Formula, Space group, System, Theory, Result
hexagonal Sc2ZnAl3, "P6_3/mmc, #194", -, HSE, density of states within about 0.4 eV of the Fermi level 0.551 states/eV per atom; shear modulus (Hill average) 64.58 GPa; Young's modulus (Hill average) 156.1 GPa; elastic constant C11 181.7 GPa; elastic constant C12 46.44 GPa; elastic constant C13 46.54 GPa
cubic WPd12, "Im-3, #204", "neutral C at an interstitial site, 26-site supercell", AM05, density of states within about 0.4 eV of the Fermi level 0.942 states/eV per atom
rhombohedral AgSn2TeSe3, "R-3m, #166", -, DFT-LDA, density of states within about 0.4 eV of the Fermi level 0.420 states/eV per atom
monoclinic V2S5, "P2_1/m, #11", -, BEEF-vdW, density of states within about 0.4 eV of the Fermi level 0.223 states/eV per atom
tetragonal Ca2LaIn9, "P4/mmm, #123", "substitutional Mg on the Ca site, 1 out of 4", GGA-PBEsol, density of states within about 0.4 eV of the Fermi level 0.487 states/eV per atom
θ-CuGa2, P4/mmm, -, OFR2, density of states within about 0.4 eV of the Fermi level 0.260 states/eV per atom
monoclinic Y6P3TeSe2, "C2/m, #12", -, r2SCAN+D3(BJ), density of states within about 0.4 eV of the Fermi level 0.328 states/eV per atom
rhombohedral Mg3Zr2, "R-3m, #166", -, HISS, density of states within about 0.4 eV of the Fermi level 0.489 states/eV per atom
tetragonal Pd3Te4, "I4_1/amd, #141", "substitutional Ni on the Pd site (4-fold site), 1 out of 12", TM, density of states within about 0.4 eV of the Fermi level 0.583 states/eV per atom
orthorhombic Co3Pt2Ni3, "Pmmm, #47", -, OFR2, density of states within about 0.4 eV of the Fermi level 1.097 states/eV per atom; spin polarisation near the Fermi level -64.06 %; largest spin moment on one atom 1.905 μB
orthorhombic Ta4Nb5W, "Amm2, #38", -, r²SCAN, density of states within about 0.4 eV of the Fermi level 1.234 states/eV per atom; energy of mixing from Ta2W3 and Ta2Nb3 in the I4/mmm structure 7.05 meV/atom
monoclinic Fe2CoGe, "C2/m, #12", -, HSE12s, density of states within about 0.4 eV of the Fermi level 0.337 states/eV per atom; spin polarisation near the Fermi level -26.89 %; largest spin moment on one atom 3.417 μB